formula	space group	method	result
MgTiPd2Sb2	I-42d	r2SCAN	nearest-neighbour bond length d(Ti–Pd) 2.64 angstrom; nearest-neighbour bond length d(Pd–Sb) 2.67 angstrom; nearest-neighbour bond length d(Mg–Pd) 2.76 angstrom
FeClO2	P2/c	r²SCAN+U	nearest-neighbour bond length d(Cl–O) 1.96 angstrom; nearest-neighbour bond length d(Fe–O) 2.06 angstrom
Mn3Ti3Sb2O16	P1	r²SCAN+U	nearest-neighbour bond length d(Mn–O) 1.87 angstrom; nearest-neighbour bond length d(Ti–O) 1.89 angstrom; nearest-neighbour bond length d(Sb–O) 1.93 angstrom
AuSn4SeS2	P2/m	r2SCAN	nearest-neighbour bond length d(Au–Sn) 2.83 angstrom; nearest-neighbour bond length d(Sn–S) 2.84 angstrom; nearest-neighbour bond length d(Sn–Se) 2.94 angstrom
MgNi3B2	P6422	r2SCAN	minimum B–B interatomic distance 1.90 angstrom; nearest-neighbour bond length d(Ni–B) 1.99 angstrom; nearest-neighbour bond length d(Mg–B) 2.60 angstrom
CaMg2BiN	P4/mmm	r2SCAN	nearest-neighbour bond length d(Mg–N) 2.22 angstrom; nearest-neighbour bond length d(Ca–N) 2.43 angstrom; nearest-neighbour bond length d(Ca–Bi) 3.14 angstrom
Sc2Mo4Zn3C3	C2/c	r2SCAN	nearest-neighbour bond length d(Mo–C) 2.06 angstrom; nearest-neighbour bond length d(Sc–C) 2.31 angstrom; minimum Zn–Zn interatomic distance 2.66 angstrom
NbFe2Pt	P4/mmm	r2SCAN	nearest-neighbour bond length d(Fe–Pt) 2.68 angstrom; nearest-neighbour bond length d(Nb–Fe) 2.68 angstrom